First-principles data

Formula	Theory	Mean linear thermal expansion coefficient at 300 K [10⁻⁶/K]	Mean Grüneisen parameter at 300 K	Heat capacity at constant pressure at 300 K [J/(mol K)]	Entropy at 298.15 K [J/(mol K)]	experimental value
InSb-I	DFT-PBEsol	5.148	0.571	48.50	88.80	linear thermal expansion coefficient 5 10⁻⁶/K (zincblende, 293 K), Grüneisen parameter 0.8, heat capacity 49.5 J/(mol K) (298.15 K), standard entropy 87.1 J/(mol K) (cubic, 298 K)